BeSi₂As₂ (I4₁/amd) by PET-OMAD => temperature derivative of pressure at constant volume and 300 K from a machine-learned interatomic potential 1.36 MPa/K
wurtzite BN, +1% biaxial strain in the (10-10) plane by non-SCC DFTB (tight binding) => frequency of the lowest Γ-point optical mode (negative values denote imaginary frequencies) 454.2 cm^-1
Li₅NiN₂ (Pmmm) by DFT (r2SCAN) (remark: the magnetic order is undecided) => net magnetization 0.12 Bohr magnetons per atom
Al₂CO (R3m) by DFT-PBEsol => c44 70.27 GPa, νH 0.320, polycrystalline P-wave velocity 8.777 km/s, vt (polycrystal) 4.514 km/s, θD^el 668.9 K
Rb₃BaMgSn (P4/nmm) by DFT (r2SCAN) => D_calc 2.38 g/cm³, cohesive energy 1.85 eV/atom
Y₂AlSi₂ (Immm) by DFT-PBE => calculated bandgap 0.00 eV
4H-SiC grown at T = 1600 °C with anion share 1 and doped with Al to 10^18.3 cm^-3 by HSE06 with charged-cell correction => acceptor energy level 0.213 eV
BaHg (Pm3̄m) by DFT (r2SCAN) => net magnetization 0.00 Bohr magnetons per atom
SrCd2Ge2 (I4/mmm) by DFT-PBE => net magnetization 0.00 Bohr magnetons per atom
RbFeO₂ (I4̄2d) by r2SCAN linear response, Monte Carlo => linear-response Néel temperature TN 1025 K
Rb₃Yb₂H₇ (I4/mmm) by DFT-PBE => net magnetization 0.00 Bohr magnetons per atom
H|Si1Ge1Si1|H at +3% strain with 4×10¹² electrons per cm² by VASP (PBE, rigid bands) => band gap change due to the Stark effect -11 meV, VG 1.11 V